formula	symmetry	system	method	remark	E_surf [J/m^2]
K₂Li₂Zn₃S₅ (potassium lithium zinc sulfide)	#82	(1 1 2) slab	r²SCAN	-	0.40
B11 TiAg	P4/nmm	(101) surface, ending in Ti over Ag	r²SCAN	-	1.78
Nb-Co-Ir-Zn compound NbCoIrZn	#216	(1 0 0) slab, terminated by half a plane of CoIr over NbZn	r²SCAN	-	2.82
Ca₂ZnGe₃ (calcium zinc germanide)	#70	(1 1 3) slab	r²SCAN	perhaps lowered by a distortion	0.71